DFT results

YWB4 (Pbam) by r²SCAN → compliances at 0 K (S11) 2.15 1/TPa, compliances at 0 K (S22) 2.19 1/TPa, compliances at 0 K (S33) 2.49 1/TPa, compliances at 0 K (S12) -0.29 1/TPa, compliances at 0 K (S13) -0.41 1/TPa, compliances at 0 K (S23) -0.47 1/TPa
Sr2CuO2I2 (I4/mmm), at 300 K by r2SCAN+rVV10 → median free path (heat carriers) 22 nm, median speed (heat carriers) 2.1 km/s, median lifetime (heat carriers) 9.8 ps
MgLu3Rh3Cu2 (Amm2), -1.6% biaxial strain in the (001) plane by r²SCAN → lattice constant a 3.860 Å, lattice constant b 11.64 Å, lattice constant c 7.069 Å, density 10.30 g/cm³, mean distance to the nearest neighbour 2.646 Å, shortest distance from Rh to its first shell of neighbours 2.541 Å
Y3BiO3 (C2/m), negative charge carriers (e⁻) by HSE06 + spin-orbit coupling → Seebeck coefficient at 900 K (doping 1e+18 per cm³) 381 μV/K, Seebeck coefficient at 900 K (doping 1e+19 per cm³) 144 μV/K, Seebeck coefficient at 900 K (doping 1e+20 per cm³) -339 μV/K, Seebeck coefficient at 900 K (doping 1e+21 per cm³) -163 μV/K